Pn-3m SiC2N4(100) on P2/c YTaO4(11-1); r2SCAN+rVV10 with HSE06 band edges; VBO (SiC2N4 relative to YTaO4): 1.07 eV; CBO (SiC2N4 relative to YTaO4): 0.996 eV
rhombohedral Al4C3 (0001) on top of rhombohedral NaBiO3 (0001); r2SCAN+rVV10 with HSE06 band edges; VBO (Al4C3 relative to NaBiO3): 2.57 eV; CBO (Al4C3 relative to NaBiO3): 2.08 eV
orthorhombic PdSe2 (001) on top of monoclinic V2Se9 (110); r2SCAN+rVV10 with HSE06 band edges; VBO (PdSe2 relative to V2Se9): 0.35 eV
rhombohedral RbDyO2 (10-11) on top of tetragonal BaTiO3 (110); r2SCAN+rVV10 with HSE06 band edges (remark: 4f levels left out); VBO (RbDyO2 relative to BaTiO3): -0.34 eV; CBO (RbDyO2 relative to BaTiO3): 1.41 eV
orthorhombic NiFe2O4 (011) [spinel (111)] on top of hexagonal Al5C3N (0001); r2SCAN+rVV10 with HSE06 band edges; VBO (NiFe2O4 relative to Al5C3N): -0.96 eV; CBO (NiFe2O4 relative to Al5C3N): -0.75 eV
cubic YNiSb (110) on top of tetragonal GeO2 (110); r2SCAN+rVV10 with HSE06 band edges; VBO (YNiSb relative to GeO2): 3.55 eV; CBO (YNiSb relative to GeO2): 0.20 eV
P63/mmc BaAgP(10-12) on F-43m ScNiSb(110); r2SCAN+rVV10 with HSE06 band edges; VBO (BaAgP relative to ScNiSb): -0.41 eV; CBO (BaAgP relative to ScNiSb): -0.04 eV
cubic Cu3TaTe4 (110) on top of tetragonal K2PtCl4 (201); r2SCAN+rVV10 with HSE06 band edges; VBO (Cu3TaTe4 relative to K2PtCl4): 2.10 eV; CBO (Cu3TaTe4 relative to K2PtCl4): 0.67 eV
R-3m AgScO2(0001) on P63/mmc WSe2(0001); r2SCAN+rVV10 with HSE06 band edges; VBO (AgScO2 relative to WSe2): 0.326 eV; CBO (AgScO2 relative to WSe2): 2.43 eV
cubic CsF (100) on top of tetragonal BaZrN2 (001); r2SCAN+rVV10 with HSE06 band edges; VBO (CsF relative to BaZrN2): -4.70 eV; CBO (CsF relative to BaZrN2): 0.663 eV
P-4m2 InGaP2(112) [zincblende (110)] on Pn-3m SiC2N4(110); r2SCAN+rVV10 with HSE06 band edges; VBO (InGaP2 relative to SiC2N4): 1.57 eV; CBO (InGaP2 relative to SiC2N4): -2.21 eV
cubic Sc2O3 (100) on top of tetragonal Ca4P2O (001); r2SCAN+rVV10 with HSE06 band edges; VBO (Sc2O3 relative to Ca4P2O): -3.60 eV; CBO (Sc2O3 relative to Ca4P2O): 0.05 eV
orthorhombic SrZrO3 (010) on top of orthorhombic KNbO3 (100); r2SCAN+rVV10 with HSE06 band edges; VBO (SrZrO3 relative to KNbO3): 0.626 eV; CBO (SrZrO3 relative to KNbO3): 2.64 eV
rhombohedral NaBiO3 (0001) on top of orthorhombic InGaN2 (010) [wurtzite (10-10)]; r2SCAN+rVV10 with HSE06 band edges; VBO (NaBiO3 relative to InGaN2): -2.28 eV; CBO (NaBiO3 relative to InGaN2): -1.24 eV
tetragonal InGaAs2 (112) [zincblende (110)] on top of tetragonal ZnSnP2 (110), lattice match 3; r2SCAN+rVV10 (remark: not checked against measurements); VBO (InGaAs2 relative to ZnSnP2): 0.37 eV; CBO (InGaAs2 relative to ZnSnP2): -0.68 eV
orthorhombic CaBr2 (100) on top of tetragonal Ba2OTe (001); r2SCAN+rVV10 with HSE06 band edges; VBO (CaBr2 relative to Ba2OTe): -4.04 eV; CBO (CaBr2 relative to Ba2OTe): -0.57 eV
tetragonal LaCuOS (001) on top of orthorhombic SrHfO3 (010); r2SCAN+rVV10 with HSE06 band edges; VBO (LaCuOS relative to SrHfO3): 2.27 eV; CBO (LaCuOS relative to SrHfO3): -0.61 eV
trigonal CaMg2As2 (0001) on top of rhombohedral YOF (0001); r2SCAN+rVV10 with HSE06 band edges; VBO (CaMg2As2 relative to YOF): 4.63 eV; CBO (CaMg2As2 relative to YOF): -0.18 eV
Fm-3m TmN(100) on Pmc21 AlGaN2(100) [wurtzite (11-20)]; r2SCAN+rVV10 with HSE06 band edges (remark: 4f levels left out); VBO (TmN relative to AlGaN2): 1.85 eV; CBO (TmN relative to AlGaN2): -1.60 eV
F-43m GaP(110) on P63mc AlN(11-20); r2SCAN+rVV10 with HSE06 band edges; VBO (GaP relative to AlN): 2.16 eV; CBO (GaP relative to AlN): -1.27 eV
orthorhombic GeS (100) on top of orthorhombic BaZnF4 (010), lattice match 2; r2SCAN+rVV10 with HSE06 band edges; VBO (GeS relative to BaZnF4): 4.30 eV; CBO (GeS relative to BaZnF4): -1.18 eV
Ia-3 La2O3(110) on Fddd RuGa2(111); r2SCAN+rVV10 with HSE06 band edges; VBO (La2O3 relative to RuGa2): -4.05 eV; CBO (La2O3 relative to RuGa2): 0.27 eV
cubic Cu3VSe4 (110) on top of cubic ZnAl2O4 (110); r2SCAN+rVV10 with HSE06 band edges; VBO (Cu3VSe4 relative to ZnAl2O4): 3.11 eV; CBO (Cu3VSe4 relative to ZnAl2O4): -1.23 eV
trigonal GeO2 (10-10) on top of orthorhombic Ta3N5 (001), lattice match 2; r2SCAN+rVV10 with HSE06 band edges; VBO (GeO2 relative to Ta3N5): -2.49 eV; CBO (GeO2 relative to Ta3N5): 0.710 eV
F-43m CdS(110) on Cc Cu2SiS3(010); r2SCAN+rVV10 with HSE06 band edges; VBO (CdS relative to Cu2SiS3): -1.11 eV; CBO (CdS relative to Cu2SiS3): -1.50 eV
tetragonal Sr2TiO4 (001) on top of TiO2 (112) (I41/amd); r2SCAN+rVV10 with HSE06 band edges; VBO (Sr2TiO4 relative to TiO2): 2.64 eV; CBO (Sr2TiO4 relative to TiO2): 2.58 eV
monoclinic B4C (010) on top of cubic LuN (100); r2SCAN+rVV10 with HSE06 band edges; VBO (B4C relative to LuN): -0.22 eV; CBO (B4C relative to LuN): 2.50 eV
tetragonal NbO2 (100) on top of hexagonal WSe2 (0001); r2SCAN+rVV10 with HSE06 band edges; VBO (NbO2 relative to WSe2): -0.150 eV; CBO (NbO2 relative to WSe2): -0.0486 eV
cubic Rb2SnCl6 (100) on top of cubic Bi12SiO20 (100); r2SCAN+rVV10 with HSE06 band edges; VBO (Rb2SnCl6 relative to Bi12SiO20): -0.95 eV
cubic GaN (110) on top of cubic BP (110); r2SCAN+rVV10; VBO (GaN relative to BP): -1.82 eV
orthorhombic YScO3 (100) on top of cubic K3OI (100); r2SCAN+rVV10 with HSE06 band edges; VBO (YScO3 relative to K3OI): -0.78 eV; CBO (YScO3 relative to K3OI): 3.17 eV
R3m Ga3PO7(11-20) on P63/mmc LiO(10-12); r2SCAN+rVV10 with HSE06 band edges; VBO (Ga3PO7 relative to LiO): -1.74 eV; CBO (Ga3PO7 relative to LiO): -0.63 eV